DFT results

We ran HSE06 on Be₃PbS₃Se (P3m1) and found that its cell volume V is 150.1 Å³ and its number of atoms in the cell is 8.

We ran r2SCAN on ScHf₂Zr (R3m) and found that its unit cell volume (hexagonal axes) is 277.6 Å³ and its number of atoms in the cell is 12.

We ran r2SCAN on tetragonal YNbO₄ (I4₁/a) and found that its cell volume (Z = 4) is 296.8 Å³.

We ran HSE06 on ordered Cd₀.₅Zn₀.₅Al₁.₅In₀.₅O₄ (Cm) and found that its volume of the conventional unit cell is 303.8 Å³ and its number of atoms in the cell is 28.